Hf$_2$Cu on top of AlP(001)
functional: r2SCAN with HSE06 band edges
remark: this method failed its lab check
electron barrier: 0.25 eV
hole barrier: 2.01 eV

NbAs(103) (I4$_1$md)/KNdS$_2$(10$\bar{1}$4) (R$\bar{3}$m) interface
functional: r2SCAN+rVV10 with HSE06 band edges
remark: this method failed a lab check: a barrier's change between two metals on one substrate; 4f levels left out
electron barrier: 1.04 eV
hole barrier: 2.03 eV

P63/mmc RhTe(10-10) on Pmc21 AlGaN2(100) [wurtzite (11-20)], fit 2
functional: r2SCAN+rVV10 with HSE06 band edges
remark: this method failed a lab check: a barrier's change between two metals on one substrate
electron barrier: 2.14 eV
hole barrier: 2.25 eV

amorphous Al$_2$Hf$_2$O$_7$/MoS$_2$ monolayer gate stack
functional: r2SCAN with hybrid band edges
remark: a learned potential made the glass; this method failed its lab check
electron barrier: 2.344 eV
hole barrier: 2.21 eV

NbGe$_2$(0001) (P6$_2$22)/Mg$_4$Nb$_2$O$_9$(0001) (P$\bar{3}$c1) interface
functional: r2SCAN+rVV10 with HSE06 band edges
remark: this method failed a lab check: a barrier's change between two metals on one substrate
electron barrier: 1.46 eV
hole barrier: 3.78 eV

YIn on top of Ge(110)
functional: r2SCAN with HSE06 band edges
remark: this method failed its lab check
electron barrier: 0.44 eV
hole barrier: 0.21 eV

YGe on top of AlGaSb$_2$(110)
functional: r2SCAN with HSE06 band edges
remark: this method failed its lab check
electron barrier: 0.37 eV
hole barrier: 0.48 eV

Ni$_2$B on top of AlGaAs$_2$(110)
functional: r2SCAN with HSE06 band edges
remark: this method failed its lab check
electron barrier: 0.85 eV
hole barrier: 0.89 eV